DFT results

formula  symmetry  case  theory  remark  result  lab value
normal spinel MgAl₂O₄  -  -  r²SCAN+rVV10  -  unit cell dimension a 8.070 Å  a = 8.086 Å (spinel)
PbAl₂O₄  P2₁, #4  -  r²SCAN  -  shear modulus of elasticity 40 GPa; E 103 GPa  -
LiPdGa  P-3m1, #164  -  r²SCAN  -  volume-normalised absorption cross-section of a small spherical particle in water over 400–700 nm 28 μm²/μm³; volume-normalised absorption cross-section of a small spherical particle in water over 700–1350 nm 4.1 μm²/μm³  -
CsBiCuBr₅  C2/c, #15  -  r²SCAN+rVV10  -  E_hull 62 meV/atom; cohesive energy 2.85 eV atom⁻¹; mass per unit volume 4.75 g/cm3; formation energy E_f calculated with spin–orbit coupling (SOC) -0.953 eV atom⁻¹  -
Heusler Co₂MnSb  Fm-3m, #225  -  r²SCAN  -  mean Co on-site force constant 150 N/m; mean Mn on-site force constant 140 N/m; mean Sb on-site force constant 211 N/m  -
MgPbTi₂O₆  Pmm2, #25  -  PBEsol  -  V/N 12.7 A^3/atom  -
C15 TaV₂  -  -  r²SCAN  -  mean Ta on-site force constant 181 N/m; mean V on-site force constant 153 N/m  -
P4/nmm NaMgAs(101) on P-1 HfZrO4(110) [baddeleyite (110)]  -  -  r²SCAN+rVV10  -  ideal work of separation (W_sep) 1.04 J/m2; shortest film–substrate distance 1.96 Å; interface dipole Δ 0.0270 eV  -
Sr₂MgPd₃Sb₄  P-4m2, #115  -  r²SCAN  -  reflectivity at 450 nm 34 %; reflectivity at 550 nm 27 %; reflectivity at 633 nm 34 %; reflectivity at 650 nm 37 %  -
double hexagonal close-packed Pr  -  -  r²SCAN  -  mass per unit volume 6.38 g/cm3  density 6.78 g/cm³ (hexagonal ABAC, 298 K)
U₂RuGa₈  P4/mmm, #123  In(Ga) (site 2 of 3), 12.5% In doping  HSE06  not the ground state  D(E) averaged from about 0.4 eV below to about 0.4 eV above E_F 0.324 states/eV per atom; spin polarization near E_F -4.21 %; total spin moment per cell 5.39 μB; largest local magnetic moment (spin contribution) 2.325 μB  -
GaTaF₆  Fm-3m, #225  free holes  r²SCAN + spin-orbit coupling  -  peak relaxation-time-normalized power factor at room temperature 15 ×10¹⁰ W/(m K² s); peak relaxation-time-normalized power factor at 600 K 31 ×10¹⁰ W/(m K² s); peak relaxation-time-normalized power factor at 900 K 35 ×10¹⁰ W/(m K² s)  -
MgIn₂S₄  P4₁22, #91  -  HSEsol  -  net magnetization 0.00 Bohr magnetons per atom  -
Pd₆Sb₂P  P-62m, #189  -  r²SCAN  -  ε_2 at 3 eV excluding the intraband (Drude) term 12; ε_2 at 5 eV excluding the intraband (Drude) term 6.3  -
Zn₃CdPb₄As₆Sb₂  P1, #1  -  r²SCAN  -  theoretical band gap E_g 0.00 eV  -
ErZrCo₂  Fm-3m, #225  biaxially strained by +1.5% in the (110) plane  HSE06  -  net magnetization 1.10 Bohr magnetons per atom  -
C9H4Cl3IO  P-1  -  r²SCAN+rVV10  -  hole eff. mass (2° from a) 1.5 m_e; valence-band hole effective mass at an angle of 9° to the reciprocal axis c* 7.1 m_e; hole effective mass m_h* at 9° from [010] 19 m_e  -
rhombohedral Pt₃Te₄(0001) deposited on rhombohedral NaLuS₂(0001)  -  -  r²SCAN+rVV10  this method failed a lab check: work of separation  ideal work of separation (W_sep) 0.409 J/m2  -
Cu₁₂Sb₄S₁₃  I-43m, #217  -  PBE0  -  net magnetization 0.07 Bohr magnetons per atom  -
Be₂GeSiP₄  I-4, #82  Al(Be), on the 2c site with fractional coordinates (0, 0.5, 0.25)  r²SCAN with HSE06 band edges  -  (+1/0) charge transition level above the VBM 1.53 eV; (+1/0) charge transition level below the CBM 0.04 eV  -
Al5As4Sb  I-4  -  r²SCAN  -  second-order elastic constant C33 110.0 GPa; second-order elastic constant C44 54.33 GPa; Poisson's ratio (Hill) 0.254; empirically predicted hardness H_V 6.364 GPa; longitudinal sound speed in the polycrystalline material 5.767 km s⁻¹; shear sound speed (polycrystalline) 3.314 km s⁻¹  -
Ag2AuSn2  P-1  -  r²SCAN  -  reflectivity at 450 nm 67 %; reflectivity at 550 nm 67 %; reflectivity at 633 nm 71 %; reflectivity at 650 nm 72 %  -
Ag₆Cd₃Sb₄Se₉S₃  R3, #146  -  HSE06  -  theoretical band gap E_g 1.60 eV  -
ordoñezite (ZnSb₂O₆)  -  -  r²SCAN  -  O 2p electron count per atom (filled states) 5.1; oxygen 2p band centre (filled states only, valence band top at zero) -2.77 eV  -